First-principles data

According to r2SCAN+U, PbNi(SeO3)2 in Cmc21, no. 36 has an average on-site plus induced spin moment μs per Ni of 2 Bohr magnetons.